With GGA-PBEsol, we obtain for brownmillerite-type dicalcium ferrite a cell volume V (36 atoms) of 433.4 Å³. Calculations on Ca3In2Br8 (space group C2/m) with r2SCAN+rVV10 yield a cell volume V (Z = 2) of 932.1 Å³. Calculations on manganese palladium antimonide (MnPd6Sb) (space group No. 123) with r2SCAN meta-GGA yield a cell volume V (8 atoms) of 124.2 Å³ and a volume per atom of 15.53 Å³. Calculations on TiRu3O8 (space group Immm) with r2SCAN meta-GGA yield a cell volume V of 253.4 Å³ and a number of formula units Z of 2. With r2SCAN+rVV10, we obtain for In2SbAs (space group P-4m2) a cell volume V of 125.3 Å³ and a number of formula units Z of 1. With r2SCAN+D3(BJ), we obtain for SiCl3 (space group No. 148) a cell volume V (hexagonal axes) of 690.8 Å³ and a number of formula units Z of 6. With PET-OMAD-S (machine-learned potential), we obtain for SrPtZnGa intermetallic (space group No. 160) a cell volume V (hexagonal axes) of 266.1 Å³ and a number of atoms in the cell of 12. Calculations on orthorhombic FeLuO3 with r2SCAN meta-GGA yield a cell volume V of 217.6 Å³ and a number of atoms in the cell of 20. With r2SCAN meta-GGA, we obtain for TaCo intermetallic (space group No. 62) a cell volume V of 113.8 Å³ and a number of formula units Z of 4. Calculations on α-ThSi2-type strontium disilicide with r2SCAN meta-GGA yield a cell volume V (Z = 4) of 273.4 Å³ and a volume per atom of 22.78 Å³. Calculations on Cd3HgSe4 (space group Amm2) with MS2 yield a cell volume V of 462.1 Å³ and a number of atoms in the cell of 16. Calculations on CdGeTe2 (space group No. 156) with r2SCAN+rVV10 yield a cell volume V (Z = 1) of 123.0 Å³ and a volume per atom of 30.75 Å³.